DFT results

At the r2SCAN + SOC level, hole carriers in Ga₃AsS₃ (#8) shows a Seebeck coefficient α for a doping density of 1e+18/cm³ at 600 K of 636 μV/K, a Seebeck coefficient α for a doping density of 1e+19/cm³ at 600 K of 438 μV/K, a Seebeck coefficient α for a doping density of 1e+20/cm³ at 600 K of 242 μV/K and a Seebeck coefficient α for a doping density of 1e+21/cm³ at 600 K of 64 μV/K. At the r2SCAN+rVV10 level, SmK₃As₂S₈ (#15) shows a heat of formation of -1.09 eV per atom. According to r2SCAN meta-GGA, Al₅CuIrLa (#44) has an absorption cross section per unit volume of a small sphere in water from 400 to 700 nm of 15 μm²/μm³ and an absorption cross section per unit volume of a small sphere in water from 700 to 1350 nm of 5.2 μm²/μm³. According to DFT-LDA, SnPtNb₁₄ (#65) has an electronic density of states near the Fermi level (within about 0.4 eV) of 1.043 states/eV per atom. At the HSE06 hybrid DFT level, RhBO₃ (#176) shows a theoretical band gap of 2.93 eV. According to r2SCAN meta-GGA, AlZnIr₂ (#225) has a density of states at the Fermi level with spin-orbit coupling of 0.24 per eV per atom and an atomisation energy per atom including spin-orbit effects of 5.11 eV per atom. According to r2SCAN meta-GGA, Ba2Ca3Rh2 (C2/m) has an absorption cross section per unit volume of a small sphere in water from 400 to 700 nm of 22 μm²/μm³ and an absorption cross section per unit volume of a small sphere in water from 700 to 1350 nm of 6.9 μm²/μm³. According to r2SCAN meta-GGA, Pt₆Rh₅Fe (#71) has a heat of formation of -0.10 eV per atom.